First-principles data

[HSE06+SOC] trigonal YAlWO6 (space group P-31c, trigonal), electrons as charge carriers: maximum PF/τ at room temperature with a Seebeck coefficient of at least 100 μV/K in magnitude = 4.7 ×10¹⁰ W/(m K² s)
[r²SCAN+SOC] orthorhombic Ca3Ga4O9 (space group Cmm2, orthorhombic), mobile holes (h⁺) (remark: The holes are so heavy that they may hop rather than move in bands, which the calculation assumes): peak τ-scaled power factor σS²/τ at room temperature = 3.4 ×10¹⁰ W/(m K² s), peak τ-scaled power factor σS²/τ at 600 K = 3.5 ×10¹⁰ W/(m K² s), peak τ-scaled power factor σS²/τ at 900 K = 3.9 ×10¹⁰ W/(m K² s)